DFT results

Crystal & Space group & Theory & Result \\
\hline
La2B3C2 & P2/m & DFT-r2SCAN & unscreened plasma energy of free electrons 3.69 eV; least unscreened plasma energy over polarisations 2.65 eV; lowest plasmon 10.32 eV; sunlight absorbed by an opaque piece 52 %; daylight through a 10 nm film 35 %; width of hyperbolic range 0.00 eV \\
ThPo₂Cl₂ & C2/m & r2SCAN+rVV10 & unscreened plasma energy of free electrons 3.63 eV; least unscreened plasma energy over polarisations 0.13 eV; lowest plasmon 3.79 eV; width of clear window above plasmon 0.00 eV; sunlight absorbed by an opaque piece 61 % \\
ScPt₂Cu & P4/mmm & DFT-r2SCAN & unscreened plasma energy of free electrons 3.36 eV; least unscreened plasma energy over polarisations 3.16 eV; lowest plasmon 12.94 eV; plasmonic quality −ε1/ε2 at 633 nm 0.03; sunlight absorbed by an opaque piece 41 %; daylight through a 10 nm film 13 % \\
Ni₂RhSb & I4̄m2 & DFT-r2SCAN & unscreened plasma energy of free electrons 4.87 eV; least unscreened plasma energy over polarisations 4.18 eV; lowest plasmon 16.37 eV; plasmonic quality −ε1/ε2 at 633 nm 0.36; sunlight absorbed by an opaque piece 39 %; daylight through a 10 nm film 28 % \\
Ca3Zn & Pnma & DFT-r2SCAN & unscreened plasma energy of free electrons 2.63 eV; least unscreened plasma energy over polarisations 2.43 eV; lowest plasmon 3.88 eV; width of clear window above plasmon 0.00 eV; plasmonic quality −ε1/ε2 at 633 nm 1.7; sunlight absorbed by an opaque piece 25 % \\
ordered Zr₂Ga₂.₅Al₀.₅ & P4/m & DFT-r2SCAN & unscreened plasma energy of free electrons 3.67 eV; least unscreened plasma energy over polarisations 3.13 eV; lowest plasmon 16.01 eV; sunlight absorbed by an opaque piece 44 %; daylight through a 10 nm film 21 %; width of hyperbolic range 0.00 eV \\
ordered Ti₂In₀.₅Ga₂.₅ & P4/m & DFT-r2SCAN & unscreened plasma energy of free electrons 3.31 eV; least unscreened plasma energy over polarisations 2.77 eV; lowest plasmon 15.44 eV; sunlight absorbed by an opaque piece 46 %; daylight through a 10 nm film 23 %; width of hyperbolic range 0.00 eV \\
Ni₃InTe₂ & I4/mmm & DFT-r2SCAN & unscreened plasma energy of free electrons 4.31 eV; least unscreened plasma energy over polarisations 3.08 eV; lowest plasmon 15.77 eV; sunlight absorbed by an opaque piece 42 %; daylight through a 10 nm film 25 %; width of hyperbolic range 0.00 eV \\
ErCo2Ge2 & I4/mmm & DFT-r2SCAN & unscreened plasma energy of free electrons 3.62 eV; lowest plasmon 18.34 eV; sunlight absorbed by an opaque piece 48 %; daylight through a 10 nm film 36 %; mean interband ε2 from 800 to 2500 nm 25 \\
ScMgPtGa & F-43m & DFT-r2SCAN & unscreened plasma energy of free electrons 6.03 eV; lowest plasmon 13.10 eV; plasmonic quality −ε1/ε2 at 633 nm 0.48; sunlight absorbed by an opaque piece 36 %; daylight through a 10 nm film 45 %; mean interband ε2 from 800 to 2500 nm 37 \\
Ag₅Au₄In & C2/m & DFT-r2SCAN & unscreened plasma energy of free electrons 7.54 eV; least unscreened plasma energy over polarisations 6.95 eV; plasmonic quality −ε1/ε2 at 633 nm 2.8; sunlight absorbed by an opaque piece 17 %; daylight through a 10 nm film 45 %; width of hyperbolic range 0.00 eV \\
SrLa₂Zn₆ & P6/mmm & DFT-r2SCAN & unscreened plasma energy of free electrons 3.54 eV; least unscreened plasma energy over polarisations 3.12 eV; lowest plasmon 11.14 eV; plasmonic quality −ε1/ε2 at 633 nm 0.78; sunlight absorbed by an opaque piece 34 %; daylight through a 10 nm film 36 % \\
Mg₂Ni₃P & P6₃/mmc & DFT-r2SCAN & unscreened plasma energy of free electrons 3.11 eV; least unscreened plasma energy over polarisations 2.55 eV; lowest plasmon 17.41 eV; plasmonic quality −ε1/ε2 at 633 nm 0.15; sunlight absorbed by an opaque piece 43 %; daylight through a 10 nm film 32 % \\
ScHf₂Ir₄Zn & R3̄m & DFT-r2SCAN & unscreened plasma energy of free electrons 4.25 eV; lowest plasmon 15.09 eV; sunlight absorbed by an opaque piece 46 %; daylight through a 10 nm film 36 %; width of hyperbolic range 0.00 eV; mean interband ε2 from 800 to 2500 nm 33 \\
NiPt6Si2 & C2/m & DFT-r2SCAN & unscreened plasma energy of free electrons 4.65 eV; least unscreened plasma energy over polarisations 4.21 eV; lowest plasmon 17.50 eV; plasmonic quality −ε1/ε2 at 633 nm 0.43; sunlight absorbed by an opaque piece 35 %; daylight through a 10 nm film 22 % \\
CaPdAl₁₁ & C2/m & DFT-r2SCAN & unscreened plasma energy of free electrons 6.28 eV; least unscreened plasma energy over polarisations 5.00 eV; lowest plasmon 15.20 eV; plasmonic quality −ε1/ε2 at 633 nm 0.85; sunlight absorbed by an opaque piece 20 %; daylight through a 10 nm film 11 % \\
YCo2RuC & P4/mmm & DFT-r2SCAN & unscreened plasma energy of free electrons 2.92 eV; least unscreened plasma energy over polarisations 2.70 eV; lowest plasmon 12.59 eV; sunlight absorbed by an opaque piece 49 %; daylight through a 10 nm film 24 %; width of hyperbolic range 0.00 eV \\
ordered Pd₂Sb₀.₅As₀.₅ & Cmc2₁ & DFT-r2SCAN & unscreened plasma energy of free electrons 2.98 eV; least unscreened plasma energy over polarisations 2.90 eV; lowest plasmon 16.73 eV; plasmonic quality −ε1/ε2 at 633 nm 0.29; sunlight absorbed by an opaque piece 39 %; daylight through a 10 nm film 26 % \\
Ca₂PdGe₂ & C2/m & DFT-r2SCAN & unscreened plasma energy of free electrons 3.36 eV; least unscreened plasma energy over polarisations 2.08 eV; lowest plasmon 13.82 eV; sunlight absorbed by an opaque piece 52 %; daylight through a 10 nm film 31 %; width of hyperbolic range 0.00 eV \\
Mg3In3Ga2 & C2/m & DFT-r2SCAN & unscreened plasma energy of free electrons 7.58 eV; least unscreened plasma energy over polarisations 7.04 eV; lowest plasmon 12.00 eV; plasmonic quality −ε1/ε2 at 633 nm 2.1; sunlight absorbed by an opaque piece 12 %; daylight through a 10 nm film 14 % \\
HfTiNbRh & P4mm & DFT-r2SCAN & unscreened plasma energy of free electrons 4.78 eV; least unscreened plasma energy over polarisations 3.28 eV; lowest plasmon 12.98 eV; plasmonic quality −ε1/ε2 at 633 nm 0.35; sunlight absorbed by an opaque piece 36 %; daylight through a 10 nm film 26 % \\
Cr₂CoNi & Pmmm & DFT-r2SCAN & unscreened plasma energy of free electrons 3.78 eV; least unscreened plasma energy over polarisations 3.53 eV; lowest plasmon 11.53 eV; sunlight absorbed by an opaque piece 38 %; daylight through a 10 nm film 10 %; width of hyperbolic range 0.00 eV \\
Ca2Cu3ZnSi4 & P-4m2 & DFT-r2SCAN & unscreened plasma energy of free electrons 5.16 eV; least unscreened plasma energy over polarisations 4.05 eV; lowest plasmon 15.20 eV; sunlight absorbed by an opaque piece 43 %; daylight through a 10 nm film 32 %; width of hyperbolic range 0.00 eV \\
CaPtAs & I4₁md & DFT-r2SCAN & unscreened plasma energy of free electrons 3.82 eV; least unscreened plasma energy over polarisations 3.45 eV; lowest plasmon 14.30 eV; sunlight absorbed by an opaque piece 52 %; daylight through a 10 nm film 35 %; width of hyperbolic range 0.00 eV \\
Sr4YTe5 & I4/m & r2SCAN+rVV10 & unscreened plasma energy of free electrons 2.43 eV; least unscreened plasma energy over polarisations 2.30 eV; lowest plasmon 1.10 eV; width of clear window above plasmon 1.68 eV; sunlight absorbed by an opaque piece 77 %; daylight through a 10 nm film 90 % \\
PtAg₄ & C2/m & DFT-r2SCAN & unscreened plasma energy of free electrons 6.91 eV; least unscreened plasma energy over polarisations 6.52 eV; plasmonic quality −ε1/ε2 at 633 nm 0.77; sunlight absorbed by an opaque piece 29 %; daylight through a 10 nm film 35 %; width of hyperbolic range 0.00 eV \\
LuCuSn & P63mc & DFT-r2SCAN & unscreened plasma energy of free electrons 2.35 eV; least unscreened plasma energy over polarisations 1.58 eV; lowest plasmon 14.11 eV; sunlight absorbed by an opaque piece 50 %; daylight through a 10 nm film 14 %; width of hyperbolic range 0.08 eV \\
SrCu₂Zn & R3m & DFT-r2SCAN & unscreened plasma energy of free electrons 5.90 eV; least unscreened plasma energy over polarisations 3.40 eV; lowest plasmon 7.51 eV; plasmonic quality −ε1/ε2 at 633 nm 1.8; sunlight absorbed by an opaque piece 29 %; daylight through a 10 nm film 54 % \\
La₂RuOsP₂O₂ & P4̄m2 & DFT-r2SCAN & unscreened plasma energy of free electrons 2.67 eV; least unscreened plasma energy over polarisations 0.31 eV; lowest plasmon 16.24 eV; sunlight absorbed by an opaque piece 63 %; daylight through a 10 nm film 34 %; width of hyperbolic range 0.38 eV \\
Y₃Pt₂Sn₃ & Cmcm & DFT-r2SCAN & unscreened plasma energy of free electrons 2.70 eV; least unscreened plasma energy over polarisations 2.08 eV; lowest plasmon 13.76 eV; sunlight absorbed by an opaque piece 49 %; daylight through a 10 nm film 29 %; width of hyperbolic range 0.00 eV \\
Nd2Zn5Sn & Cmcm & DFT-r2SCAN & unscreened plasma energy of free electrons 2.98 eV; least unscreened plasma energy over polarisations 1.97 eV; lowest plasmon 13.25 eV; plasmonic quality −ε1/ε2 at 633 nm 0.08; sunlight absorbed by an opaque piece 44 %; daylight through a 10 nm film 26 % \\
AgAu₂GeTe₄ & I4̄2m & r2SCAN+rVV10 & unscreened plasma energy of free electrons 3.05 eV; least unscreened plasma energy over polarisations 2.94 eV; lowest plasmon 12.64 eV; sunlight absorbed by an opaque piece 64 %; daylight through a 10 nm film 54 %; width of hyperbolic range 0.00 eV \\